Calculations on NaCuS [Cmcm] with r2SCAN+rVV10 yield a cell volume of 227.3 Å³ and a number of atoms in the cell of 12.

Calculations on LaRh5Si2 [I4/mmm] with r2SCAN yield a cell volume (16 atoms) of 241.6 Å³.

With EAM (force field), we obtain for MoCo2Al [No. 123] (remark: doubtful: it relaxed to a cell whose proportions differ from the given one's by over 8%) a cell volume (4 atoms) of 54.47 Å³.

Calculations on Fe4CoAlB2 [No. 140] with r2SCAN yield a cell volume (Z = 4) of 324.5 Å³ and a volume per atom of 10.14 Å³.

Calculations on KNaBeGeBr6 [R3] with HSE06 yield a cell volume (hexagonal axes) of 1040 Å³ and a number of atoms in the cell of 30.

Calculations on MgO with PBEsol yield a cell volume of 74.61 Å³ and a number of formula units Z of 4.

With LDA, we obtain for CuPO2 [I-42d] a cell volume (16 atoms) of 176.5 Å³.

With revPBE+D3, we obtain for YAg2 [No. 139] a cell volume of 122.2 Å³ and a number of atoms in the cell of 6.